Calculated properties

tetragonal WO3 in P4/nmm, tetragonal ([001], [100] shear strain component = +0.75%) was studied in N12-SX, where its calculated E_gap equals 1.99 eV. In experiments on WO3 (P21/c), the band gap is 2.8 eV (n-type).
Fm-3m Al(110) on Pm-3n V3Ge(110) was studied in r2SCAN+rVV10, where its ideal work of separation equals 4.51 J/m2, its shortest nearest-neighbor distance across the interface equals 2.50 angstrom and its work function difference (Al minus V3Ge) equals 0.138 eV.
Within r2SCAN, MgPd2Au6 in P42/mnm, tetragonal is found to have a ΔEf of -0.28 eV per atom.
Within HSE06, I-42d CuInS2(110) on F-43m AlP(110) is found to have a ΔEv (CuInS2 relative to AlP) of 0.34 eV.
Holes in hexagonal Li3P in P63/mmc was studied in HSE06 + spin-orbit coupling, where its S at carrier concentration 1e+18 cm⁻³ and T = 900 K equals 700 uV/K, its S at carrier concentration 1e+19 cm⁻³ and T = 900 K equals 506 uV/K, its S at carrier concentration 1e+20 cm⁻³ and T = 900 K equals 309 uV/K and its S at carrier concentration 1e+21 cm⁻³ and T = 900 K equals 130 uV/K.
O3-NaScO2 (absolute temperature 600 K) was studied in r2SCAN, where its frequency at which the normalised accumulated lattice thermal conductivity reaches 50% equals 141 1/cm and its frequency at which the normalised accumulated lattice thermal conductivity reaches 90% equals 347 1/cm.
Pt2Zn in P2/m was studied in r2SCAN, where its Pt 5d projected DOS at the Fermi level (states/eV per Pt atom) equals 0.56 and its Zn 3d projected DOS at the Fermi level (states/eV per Zn atom) equals 0.009.
Within PBEsol, ZrIr2Si in Cmcm, orthorhombic (-1.5% equibiaxial strain in (010)) is found to have a calculated E_gap of 0.00 eV.
Mg2IrCu3 in R-3m, rhombohedral was studied in r2SCAN, where its electronic density of states N(EF) with SO coupling equals 0.43 per eV per atom and its cohesive energy per atom with spin-orbit coupling (SOC) equals 3.79 eV per atom.
Within r2SCAN, YbNi2Ge2 in I4/mmm, tetragonal is found to have an average Bader charge of Yb of 1.48 e, an average Bader charge of Ni of -0.31 e and an average Bader charge of Ge of -0.43 e.
Within r2SCAN, Lu16O23 in P1 is found to have a crystal density of 9.46 g/cc, an energy relative to competing phases of 14 meV per atom and an energy of cohesion of 7.23 eV per atom.
Within PBEsol, a neutral Ti vacancy in TiV2Ru in F-43m (32-atom cell) is found to have a density of electronic states g(E) within roughly 0.4 eV on either side of the Fermi level of 1.180 states/eV per atom.